r2SCAN meta-GGA predicts that orthorhombic Sc2GaB2 [Pmmm] has a density of 4.48 g/cm3, an energy relative to competing phases of 27 meV atom⁻¹, an atomization energy per atom of 5.44 eV/atom and a density of states at the Fermi energy of 0.32 per eV per atom.
r2SCAN meta-GGA gives Sr4Zn [I4/mmm] a density of 3.09 g/cm3, an atomization energy per atom of 1.79 eV/atom and a density of states at the Fermi energy of 0.92 per eV per atom.
r2SCAN+rVV10 gives triclinic Tl2GeS3 [P-1] a density of 6.06 g/cm3, an energy relative to competing phases of -7 meV atom⁻¹ and an atomization energy per atom of 3.50 eV/atom. As measured, it has a density of 5.66 g/cm³ (triclinic, directly measured density).
r2SCAN+rVV10 predicts that amorphous Ti61Sc39 oxide (remark: a learned potential made the glass) has a density of 3.953 g/cm3, an elastic modulus of 133.064 GPa, an average cation coordination of 5.921, an average bond length of 2.018 Å and a formation energy relative to the pure elements of -3.502 eV/atom.
r2SCAN+rVV10 predicts that ZnSnBiAs [R3m] has a density of 6.56 g/cm3, an energy relative to competing phases of 154 meV atom⁻¹, an atomization energy per atom of 2.66 eV/atom and a density of states at the Fermi energy of 0.26 per eV per atom.
HSE06 hybrid DFT gives rhombohedral ordered Cd0.75Hg0.25Se [R3m] a density of 6.079 g/cm3, a nearest-neighbor distance averaged over all atoms of 2.664 Å, an a-axis lattice constant of 4.354 Å, a length of lattice vector c of 42.63 Å and a mean Se-site bond distance (CN = 4) of 2.665 Å.
r2SCAN meta-GGA gives monoclinic BaSrY2S5 [C2/m] a density of 3.87 g/cm3, an energy relative to competing phases of 77 meV atom⁻¹ and an atomization energy per atom of 5.39 eV/atom.
r2SCAN+rVV10 predicts that a-SiBaOx (Si:Ba = 83:17) (remark: a learned potential made the glass) has a density of 2.926 g/cm3, an elastic modulus of 53.363 GPa, an average cation coordination of 4.529, an average bond length of 1.957 Å and a formation energy relative to the pure elements of -3.041 eV/atom.